compound & symmetry & functional & result \\
\hline
Sm$_4$Si$_2$O$_7$Se$_3$ & No. 141 & r2SCAN & electron mass (in the ab plane) 3.7 m_e; electron mass (along c) 1.0 m_e \\
C$_4$H$_6$BF$_4$LiO$_2$ & No. 19 & r²SCAN+rVV10 & electron mass (along a) 4.3 m_e \\